DFT results

At the r2SCAN meta-GGA level, tetragonal Fe₂CrAl in P4/mmm shows a total magnetic moment per atom of 0.00 Bohr magnetons per atom. Experiment gives Fe2CrAl (L21, Fm-3m) a saturation moment per atom of 0.417 μB (4.2 K). According to r²SCAN+rVV10, monoclinic CdSeCl in P2/m has a m*_h,b of 0.30 mₑ, a m_h* (2° from a*) of 1.3 mₑ and an effective hole mass along a direction tilted 2° from the c axis of 5.8 mₑ. At the r²SCAN+U level, triclinic SrCr₂(P₂O₇)₂ in P1̄ shows an electric field gradient (EFG) V_zz at strontium nuclei of 10.7 ×10²¹ V/m², a Sr-site field-gradient asymmetry parameter of 0.88, an unsigned quadrupole coupling constant (QCC) of Sr of 78.6 MHz and a highest pure quadrupole resonance frequency of strontium of 12.2 MHz. According to PBEsol + spin-orbit coupling, tetragonal TiW₇ in P4/mmm has an energy below which phonons contribute half of the electrical resistivity at 77 K of 20 meV. At the OFR2 level, tetragonal PtPdNi₂Si₂ in P4mm shows a computed energy gap of 0.00 eV. At the r2SCAN meta-GGA level, tetragonal La₂HfIn₉ in P4/mmm shows a hyperbolic window width of 0.00 eV and an absorptive part ε_2 of the interband dielectric function averaged from 800 to 2500 nm of 47. At the r²SCAN+D3(BJ) level, trigonal ordered MoS₀.₅Se₁.₅ in P3m1 (ε_biax = +3% in the (0001) plane) shows an average volume per atom of 20.7 Å³/atom. According to HSE06 hybrid DFT, trigonal ScHfTaO₆ in P3̄1c has a computed direct gap E_g,dir of 5.396 eV and a hole effective mass m_h* harmonically averaged over directions of 1.095 mₑ.